Within r2SCAN+U, NaAc3Mn2O9 (#164) is found to have an ab-plane effective electron mass of 1.1 m0 and a m_e* along c of 1.4 m0.
V3O5 (P-1) was studied in r2SCAN+U, where its electron effective mass along a direction 2° from [110] equals 3.4 m0, its electron effective mass along a direction 9° from [1−1−1] equals 4.1 m0 and its electron effective mass along a direction 6° from [101] equals 8.8 m0.
AgBF4 (Cmcm) was studied in DFT-r2SCAN, where its b-axis electron effective mass equals 0.62 m0, its m_e* along a equals 0.66 m0 and its m_e* along c equals 0.66 m0.
Within r2SCAN+rVV10, GaNbO4 (#82) is found to have an ab-plane effective electron mass of 1.3 m0 and a m_e* along c of 1.1 m0.
Within r2SCAN+rVV10, K2CdGeSe4 (#121) is found to have an ab-plane effective electron mass of 0.48 m0 and a m_e* along c of 0.49 m0.
CsCdAsO4 (R-3) was studied in DFT-r2SCAN, where its ab-plane effective electron mass equals 0.38 m0 and its m_e* along c equals 0.71 m0.
Within r2SCAN+rVV10, Tl2In3Br5 (#12) is found to have an effective mass of electrons at an angle of 11° to the crystallographic a axis of 0.30 m0 and a conduction-band effective mass normal to that direction of 0.31 m0.
Within DFT-r2SCAN, Rb2SiH4 (#11) is found to have an electron effective mass along a direction 12° from [10−1] of 0.62 m0, a b-axis electron effective mass of 0.65 m0 and an electron effective mass along a direction 4° from [101] of 1.6 m0.
Li4ZnNpO6 (#5) was studied in DFT-r2SCAN, where its b-axis electron effective mass equals 5.8 m0, its effective mass of electrons at an angle of 2° to the normal of the (100) plane equals 9.9 m0 and its electron effective mass along a direction 2° from [001] equals 14 m0.
Within DFT-r2SCAN, SrPdUO6 (#163) is found to have an ab-plane effective electron mass of 6.1 m0 and a m_e* along c of 16 m0.
Within r2SCAN+rVV10, Pb(SeH)I (#186) is found to have an ab-plane effective electron mass of 0.34 m0 and a m_e* along c of 4.8 m0.
Within r2SCAN+U, CoFeTa4O12 (#65) is found to have a m_e* along c of 1.1 m0, a b-axis electron effective mass of 2.5 m0 and a m_e* along a of 6.9 m0.
NaLiNbBr6 (#163) was studied in r2SCAN+rVV10, where its ab-plane effective electron mass equals 2.1 m0 and its m_e* along c equals 6.8 m0.
NaZn2GaO4 (#121) was studied in DFT-r2SCAN, where its ab-plane effective electron mass equals 0.29 m0 and its m_e* along c equals 0.27 m0.
Within r2SCAN+rVV10, CuN4O10 (#11) is found to have a b-axis electron effective mass of 12 m0.
Within r2SCAN+U, BaCr(PO4)2 (#147) is found to have an ab-plane effective electron mass of 1.6 m0 and a m_e* along c of 27 m0.
Within r2SCAN+rVV10, Sr3Ca3SnS8 (R-3m) is found to have an ab-plane effective electron mass of 0.38 m0 and a m_e* along c of 0.41 m0.
Within DFT-r2SCAN, K4Nb2Si8O23 (#2) is found to have an electron effective mass along a direction 8° from [1−10] of 12 m0 and an electron effective mass along a direction 4° from [001] of 20 m0.
Within r2SCAN+U, FrCo3O6 (#12) is found to have a b-axis electron effective mass of 18 m0 and an effective mass of electrons at an angle of 4° to the crystallographic a axis of 20 m0.
Within DFT-r2SCAN, YCoH4 (Cmcm) is found to have a m_e* along c of 0.97 m0, a m_e* along a of 1.1 m0 and a b-axis electron effective mass of 2.6 m0.
LiCdPS4 (#82) was studied in DFT-r2SCAN, where its ab-plane effective electron mass equals 2.3 m0 and its m_e* along c equals 0.79 m0.
Gd5Tc2O12 (#12) was studied in DFT-r2SCAN, where its effective mass of electrons at an angle of 4° to the crystallographic a axis equals 23 m0 and its b-axis electron effective mass equals 31 m0.
Li7SbO6 (P1) was studied in DFT-r2SCAN, where its electron effective mass along a direction 4° from [10−1] equals 0.63 m0, its effective mass of electrons (24° from the normal to the a–c plane) equals 0.71 m0 and its electron effective mass along a direction 4° from [111] equals 0.74 m0.
Within r2SCAN+rVV10, C6H8N4O2 (#14) is found to have an effective mass of electrons at an angle of 22° to the normal of the (100) plane of 2.1 m0, an electron effective mass along a direction 4° from [10−1] of 3.6 m0 and a b-axis electron effective mass of 45 m0.
Within r2SCAN+rVV10, Ge2Sb2Se5 (P-3m1) is found to have an ab-plane effective electron mass of 0.16 m0 and a m_e* along c of 0.59 m0.
Within r2SCAN+U+rVV10, WSCl4 (#2) is found to have an electron effective mass along a direction 12° from [001] of 3.3 m0, an electron effective mass along a direction 11° from [1−10] of 5.8 m0 and an electron effective mass along a direction 16° from [11−1] of 17 m0.
NaLiTeSe3 (P21/m) was studied in r2SCAN+rVV10, where its b-axis electron effective mass equals 0.12 m0, its electron effective mass along a direction 4° from [001] equals 0.36 m0 and its effective mass of electrons at an angle of 4° to the normal of the (100) plane equals 0.65 m0.
K2U(PO4)2 (P-3) was studied in r2SCAN+U, where its ab-plane effective electron mass equals 9.4 m0.
Within r2SCAN+rVV10, Rb5Au3O2 (#55) is found to have a m_e* along c of 0.50 m0, a b-axis electron effective mass of 0.78 m0 and a m_e* along a of 0.92 m0.
Within DFT-r2SCAN, quartz-type GaAsO4 is found to have an ab-plane effective electron mass of 0.45 m0 and a m_e* along c of 0.41 m0.
ZnGe2VO6 (#14) was studied in r2SCAN+U, where its electron effective mass along a direction 6° from [001] equals 0.38 m0, its effective mass of electrons at an angle of 6° to the normal of the (100) plane equals 0.45 m0 and its b-axis electron effective mass equals 0.47 m0.
LaBiO3 (Pnma) was studied in DFT-r2SCAN, where its m_e* along a equals 1.1 m0, its m_e* along c equals 1.2 m0 and its b-axis electron effective mass equals 2.0 m0.